Simulation summary

optB88-vdW run on lithium barium platinum oxide (LiBa₂PtO₆) (Fm3̄m), neutral V_Ba center, supercell of 40 atoms finished: density of states within about 0.4 eV of the Fermi energy = 0.786 states/eV per atom